[DFT-PBE] cubic KMo2NaO6 (Fm-3m, No. 225): net magnetic moment = 0.00 μB per formula unit
[r2SCAN+rVV10] monoclinic gallium sesquitelluride (Cc, No. 9): total spin moment = 0.00 μB per formula unit
[DFT-HSE06] monoclinic Cl7TlY2 (Cm, No. 8): total spin moment = 0.00 μB/formula unit
[DFT-r2SCAN] orthorhombic CsFeO7Ta2 (Pmc21, No. 26): total magnetic moment per formula unit = 0.00 μB
[DFT-HSE06] tetragonal Co2MnPdPt2 (P4mm, No. 99) (remark: another spin order may be lower): total magnetic moment = 8.88 μB per formula unit
[DFT-r2SCAN] tetragonal BaBe2GaP3 (P42/mmc, No. 131): net magnetic moment = 0.00 μB/formula unit
[r2SCAN+rVV10] orthorhombic LaTe4Y2 (Cmcm, No. 63): net magnetic moment = 0.00 μB per formula unit
[r2SCAN+rVV10] hexagonal AsC2Mn4Ni (P-6m2, No. 187) (remark: another spin order may be lower): total magnetic moment per formula unit = 10.87 μB
[DFT-r2SCAN] orthorhombic LiN3Si2 (Imm2, No. 44): total magnetic moment = 0.00 μB per formula unit
[DFT-r2SCAN] tetragonal B2GdRh6Sn (P4/mmm, No. 123): total spin moment = 6.22 μB per formula unit
[r2SCAN+U] rhombohedral Ca2Cr3InO8 (R-3m, No. 166): total spin moment = 0.00 μB/formula unit
[DFT-r2SCAN] LaB5C (P4mm): total spin moment = 0.00 μB per formula unit
[r2SCAN+D4] monoclinic SBr2·H2O (P21, No. 4): magnetic moment per formula unit = 0.00 μB
[DFT-PBEsol] tetragonal BaMn2P2 (I4/mmm, No. 139): net magnetic moment = 2.71 μB per formula unit
[optPBE-vdW] tetragonal CCo2MgRu (P4/mmm, No. 123) (remark: other calculations of this phase find no net moment): total magnetic moment = 0.69 μB per formula unit
[r2SCAN+rVV10] trigonal CsF3Hf2Se3 (P-3, No. 147): net moment = 0.00 μB/formula unit
[DFT-PBE] L10 iron platinum (P4/mmm, No. 123): magnetic moment = 3.3 μB/formula unit
[DFT-PBEsol] orthorhombic Mn2O3S (Pmc21, No. 26) (remark: another spin order may be lower): total magnetic moment = 6.00 μB/formula unit
[DFT-PBEsol] trigonal Co3Pd2 (P-3m1, No. 164) (remark: another spin order may be lower): total spin moment = 5.37 μB/formula unit
[DFT-PBEsol] monoclinic Cl2H4NiO2 (C2/m, No. 12) (remark: other calculations of this phase find no net moment): total spin moment = 2.00 μB per formula unit
[DFT-PBEsol] Co2RuNiCu3 (Amm2) (remark: another spin order may be lower): magnetic moment = 1.44 μB/formula unit
[r2SCAN+rVV10] rhombohedral As2Au3Rb3 (R-3m, No. 166): magnetic moment per formula unit = 0.00 μB
[r2SCAN+U] wolframite-type MgMoO4 (P2/c): magnetic moment = 0.00 μB/formula unit
[DFT-HSE06] tetragonal Ag5CuNi4 (P4/mmm, No. 123) (remark: another spin order may be lower): total magnetic moment = 3.84 μB per formula unit